First-principles data

LaB6 in Pm-3m | revPBE+D3 | conventional cell volume (Z = 1): 69.72 Å³
Y<sub>2</sub>PbTiO<sub>6</sub> in R32 | PW91 | unit-cell volume (hexagonal axes): 456.6 Å³ | number of formula units Z: 3 | volume per atom: 15.22 Å³
Mn<sub>2</sub>Te<sub>2</sub>Se in C2/m | r2SCAN+rVV10 | unit cell volume: 478.8 Å³ | number of atoms in the cell: 20
B1 ZrC | GGA-PBEsol | volume of the conventional unit cell (Z = 4): 101.5 Å³
BiSbSe<sub>3</sub> in P2<sub>1</sub>/m | r2SCAN+rVV10 | unit cell volume: 1174 Å³ | number of atoms in the cell: 40
AuAg4 in Immm | GGA-PBEsol | unit cell volume: 167.0 Å³ | number of atoms in the cell: 10
CaCdBe2F8 in I-4 | r²SCAN | unit cell volume (Z = 2): 256.6 Å³
BiF3 in Fm-3m | r²SCAN | unit-cell volume (Z = 4): 186.1 Å³
RuRh2Ga3 in P4/mmm | r²SCAN | unit-cell volume: 80.91 Å³ | number of formula units Z: 1 | volume per atom: 13.49 Å³
Ag<sub>4</sub>Mn<sub>3</sub>O<sub>8</sub> in P4<sub>1</sub>32 | r²SCAN | cell volume: 733.2 Å³ | number of formula units Z: 4
Ba2SeS3 in P1 | GGA-PBEsol | volume of the conventional unit cell (6 atoms): 175.3 Å³
Bi2IrSe5 in P-1 | HSE06+D3 | volume of the conventional unit cell (64 atoms): 1636 Å³